First-principles data

Calculations on Ta3W2C5 (I4/mmm) with PET-OMAD-S (machine-learned potential) yield a cell volume of 213.6 Å³ and a number of formula units Z of 2.